Calculated properties

With WC, we obtain for Zn2AuYGe [I4mm, #107] a volume of the conventional unit cell (Z = 2) of 183.8 Å³.
With PBE, we obtain for WCaBa2O6 [I4/m, #87] a cell volume V of 304.0 Å³ and a number of atoms in the cell of 20.
With r2SCAN+U+rVV10, we obtain for Tl3Fe3O2Cl8 [Fmm2] a unit cell volume of 1630 Å³, a number of formula units Z of 4 and a volume per atom of 25.47 Å³.
With PET-OMAD-S (machine-learned potential), we obtain for Ruddlesden-Popper Sr2SnO4 [I4/mmm] a unit-cell volume (14 atoms) of 206.2 Å³.
With optPBE-vdW, we obtain for Zn2Hg2SSe3 [R3m, #160] a unit cell volume (hexagonal axes) of 636.3 Å³ and a number of atoms in the cell of 24.
Calculations on Mn2RbN2 [I4/mmm, #139] with r2SCAN yield a unit cell volume (Z = 2) of 159.8 Å³.
Calculations on PdNi [R-3m] with r2SCAN yield a volume of the unit cell (hexagonal axes, Z = 3) of 78.78 Å³.
Calculations on VSbO5 [P4/nmm, #129] with r2SCAN+D3(BJ) yield a cell volume V of 184.9 Å³, a number of atoms in the cell of 14 and a volume per atom of 13.21 Å³.
Calculations on GaZn2CuS4 [I-42m, #121] with r2SCAN+rVV10 yield a conventional cell volume (Z = 2) of 301.9 Å³ and a volume per atom of 18.87 Å³.
Calculations on Mo4Se7S [R3m, #160] with PBE+D3(BJ) yield a unit cell volume (hexagonal axes) of 696.3 Å³ and a number of formula units Z of 3.
Calculations on KNa2Au3AsP [R3m] with HSE06 yield a unit cell volume (hexagonal axes, Z = 3) of 576.6 Å³.
Calculations on Ga3B4P7 [I-4m2] with r2SCAN+rVV10 yield a unit cell volume of 418.7 Å³ and a number of formula units Z of 2.
With r2SCAN+rVV10, we obtain for Y3Ba2Se6 [C2/m, #12] a unit-cell volume of 673.0 Å³ and a number of formula units Z of 2.
With r2SCAN+rVV10, we obtain for SiTe [C2, #5] a volume of the conventional unit cell (Z = 4) of 246.6 Å³ and a volume per atom of 30.82 Å³.
Calculations on BaSrTi2O6 [I4mm] with PET-MAD-S 1.6+D3(BJ) (machine-learned potential) yield a unit cell volume of 245.8 Å³ and a number of atoms in the cell of 20.
Calculations on Bi2S3 [P21/c] with r2SCAN+rVV10 yield a unit cell volume (20 atoms) of 511.4 Å³.
Calculations on CePbSc2O6 [R32] with PBE yield a cell volume V (hexagonal axes) of 406.6 Å³ and a number of formula units Z of 3.
Calculations on Sc2Sn3Se3Te3 [C2/m, #12] with r2SCAN yield a unit cell volume of 630.1 Å³ and a number of formula units Z of 2.
With PBEsol, we obtain for CdHgS2 [P-4m2] a unit cell volume of 100.6 Å³ and a number of atoms in the cell of 4.
With r2SCAN, we obtain for TaTi2ScO8 [I-4m2, #119] a volume of the conventional unit cell (24 atoms) of 281.9 Å³ and a volume per atom of 11.75 Å³.
Calculations on CdSb2O6 [P-31m, #162] with r2SCAN+rVV10 yield a cell volume V (Z = 1) of 114.2 Å³ and a volume per atom of 12.69 Å³.
Calculations on Pt4Pd3Sb [I4/mmm, #139] with r2SCAN yield a volume of the unit cell of 251.4 Å³, a number of atoms in the cell of 16 and a volume per atom of 15.71 Å³.
With Stillinger-Weber (force field), we obtain for Zn2SSe [P3m1, #156] a conventional cell volume of 85.71 Å³ and a number of formula units Z of 1.
With r2SCAN+rVV10, we obtain for Cu2YTe3 [C2/m, #12] a unit-cell volume (Z = 4) of 645.8 Å³ and a volume per atom of 26.91 Å³.